Task: estimate the r2SCAN meta-GGA result for TaZn3 [P63/mmc].
Answer: unit cell volume (Z = 4) 234.7 Å³

Q: What does r2SCAN meta-GGA give for LiB<sub>2</sub> [P6/mmm, #191]?
A: The unit cell volume is 26.49 Å³, the number of atoms in the cell is 3 and the volume per atom is 8.830 Å³.

Task: estimate the CHGNet 0.3.0 (machine-learned potential) result for Ta [Im-3m].
Answer: cell volume V 36.73 Å³ and number of atoms in the cell 2

Task: estimate the DFT (PBE) result for Al<sub>6</sub>Ga<sub>2</sub>PAs<sub>7</sub> [Cm, #8].
Answer: unit-cell volume 743.4 Å³ and number of formula units Z 2

Q: What does GFN1-xTB (tight binding) give for Ti<sub>8</sub>InC<sub>4</sub> [I4/m, #87]?
A: The cell volume (26 atoms) is 312.7 Å³ and the volume per atom is 12.03 Å³.

Q: What does r²SCAN0 give for perovskite KNiF3 [Pm-3m]?
A: The volume of the conventional unit cell (Z = 1) is 63.25 Å³.

Task: estimate the DFT (PBEsol) result for Mn2NiCdSb2 [R3m].
Answer: unit-cell volume (hexagonal axes, 18 atoms) 359.6 Å³

Task: estimate the r2SCAN meta-GGA result for CuAl<sub>2</sub> [Fddd, #70].
Answer: unit cell volume (Z = 16) 694.1 Å³

Q: What does DFT (PBEsol) give for Ga<sub>3</sub>N<sub>2</sub>P [P3m1, #156]?
A: The cell volume V (Z = 2) is 167.8 Å³.

Task: estimate the optB88-vdW result for LaSi<sub>2</sub> [P6<sub>3</sub>mc, #186].
Answer: cell volume V (Z = 2) 139.7 Å³

Task: estimate the r²SCAN+U result for NaNi<sub>3</sub>O<sub>6</sub> [C2/m, #12].
Answer: unit cell volume (Z = 2) 229.6 Å³

Task: estimate the DFT-LDA result for Ti<sub>6</sub>NiPt [Pm-3, #200].
Answer: unit cell volume 115.9 Å³, number of atoms in the cell 8 and volume per atom 14.49 Å³

Task: estimate the DFT (PBE) result for ScPtAl [Pnma, #62].
Answer: cell volume (12 atoms) 212.8 Å³

Q: What does PET-MAD-S 1.6 (machine-learned potential) give for MgHN [Ama2]?
A: The cell volume (12 atoms) is 114.4 Å³.

Task: estimate the PET-OMat-S (machine-learned potential) result for PdAlTe<sub>4</sub> [P-1, #2].
Answer: unit cell volume (6 atoms) 157.9 Å³

Q: What does DFT-LDA give for HfMnRhGe [F-43m, #216]?
A: The cell volume is 221.7 Å³ and the number of atoms in the cell is 16.